DFT results

compound & symmetry & method & result \\
\hline
NbTiCSi & R3m & PET-MAD-S 1.6 (machine-learned potential) & unit-cell volume (hexagonal axes) 161.5 Å³; number of atoms in the cell 12 \\
Al$_{4}$AsSb$_{3}$ & P$\bar{4}$3m & DFT-PBEsol & unit-cell volume 220.0 Å³; number of formula units Z 1 \\